Simulation summary

At the DFT-r2SCAN level, Zr2Ir3Pt3 (space group Pmmm, No. 47) shows a magnetization M of 0.00 μB/atom.